| Formula | Symmetry | Theory | Remark | Energy of mixing from NbRuSi and NbCoSi in the P-62m structure [meV/atom] |
|---|---|---|---|---|
| CoNb3Ru2Si3 | No. 38 | mBEEF | doubtful: it includes the strain energy of another functional's geometry | 4.080 |